Simulation summary

## CdS (cadmium sulfide) (space group #136), at 300 K
r2SCAN+rVV10 results
50% quantile of the κL-weighted phonon frequency distribution for a 100 nm grain size: 45 cm^-1
90% quantile of the κL-weighted phonon frequency distribution for a 100 nm grain size: 124 cm^-1

## LaZrSbO6 (space group P312), at 600 K
r2SCAN meta-GGA results
50% quantile of the κL-weighted phonon frequency distribution for a 100 nm grain size: 69 cm^-1
90% quantile of the κL-weighted phonon frequency distribution for a 100 nm grain size: 269 cm^-1

## TmN (space group Fm-3m), at 300 K
r2SCAN meta-GGA results
50% quantile of the κL-weighted phonon frequency distribution for a 100 nm grain size: 129 cm^-1
90% quantile of the κL-weighted phonon frequency distribution for a 100 nm grain size: 362 cm^-1

## AuAlS₂ (space group #194), at 300 K
r2SCAN meta-GGA results
50% quantile of the κL-weighted phonon frequency distribution for a 100 nm grain size: 100 cm^-1
90% quantile of the κL-weighted phonon frequency distribution for a 100 nm grain size: 239 cm^-1